PBEsol run on CoSrO₆Br [P312, No. 149], uniaxial [0001] strain of +1%, laterally clamped finished: energy relative to the unstrained cell = 0.551 meV/atom, uniaxial stress, positive in tension = 1.412 GPa
r²SCAN+rVV10 run on Ba5Sn2P6 [Pbam] finished: mean Bader charge (Ba) = 1.35 e, mean Bader charge (Sn) = 0.80 e, mean Bader charge (P) = -1.39 e